DFT results

| Formula | Symmetry | Case | Method | Result |
|---|---|---|---|---|
| B2CsO6Ta | #31 | O self-interstitial (O_i) | r2SCAN with HSE06 band edges | charge-state transition level (2+/+) referenced to the VBM 0.63 eV; charge-state transition level (2+/+) under the CBM 4.31 eV; charge-state transition level (+/0) referenced to the VBM 1.51 eV; charge-state transition level (+/0) under the CBM 3.42 eV; charge-state transition level (0/2-) referenced to the VBM 2.10 eV; charge-state transition level (0/2-) under the CBM 2.83 eV |
| NiPt5 | #12 | - | r2SCAN | resistivity × MFP, worst axis 10.0 ×10⁻¹⁶ Ω m²; current spin polarisation P 6 % |